Sn₂CGe (space group Pm)
functional: PBEsol
volume of the unit cell: 153.5 Å³
number of formula units Z: 2

AgHg2GaTe4 (space group I-42m)
functional: r²SCAN0
volume of the unit cell (16 atoms): 519.6 Å³
volume per atom: 32.47 Å³

PtNi₃Si₂ (space group P-6m2)
functional: TM
volume of the unit cell: 70.40 Å³
number of formula units Z: 1

RhSbSe (space group P213)
functional: r²SCAN+rVV10
volume of the unit cell: 238.3 Å³
number of formula units Z: 4
volume per atom: 19.86 Å³